Calculated properties

Formula	Space group	Functional	Effective mass of electrons [m_e]
K3LuV2O8	P21/m	r2SCAN meta-GGA	4.20